crystal, symmetry, system, method, volume [Å³ per atom]
TiGeO4, I-4m2, -, r²SCAN, 11.0
Rb3Ba2PuO6, C2/m, -, r²SCAN+U, 20.3
Lu₃ScB₈ (lutetium scandium boride), #191, -1% biaxial strain in the (11-20) plane, MACE-MPA-0 (machine-learned potential), 10.7
Zr2S3Se, Fmm2, at 8 GPa, rVV10, 18.2